Computed values

Au$_{2}$Li in Cmcm | DFT (r2SCAN) | total spin moment 0.00 μB per formula unit